aluminum selenide (space group Cc); r2SCAN; smallest principal value of the conduction-band effective mass tensor 0.21 m_e; m*$_e$ along the heaviest axis 0.29 m_e; CB to CB+1 separation ΔE at the CBM k-point 0.53 eV; minimum interband spacing to the next-higher band over near-edge electron states 0.43 eV; magnitude of the exchange splitting of the conduction band edge 0.00 eV; effective hole mass m$_h$* along the direction of smallest mass 0.60 m_e